Computed values

| Formula | Symmetry | Functional | Mean spin polarisation of the phonon-limited current [%] | Phonon-limited current spin polarization P, maximized over direction [%] | Magnitude of the average transport spin polarization (electron–phonon scattering only) [%] | Electrical resistivity due to phonon scattering at room temperature along the least resistive direction [μΩ cm] |
|---|---|---|---|---|---|---|
| Sc3Fe7B2 | R-3m, rhombohedral | PBEsol | 55 | 77 | 55 | 36.52 |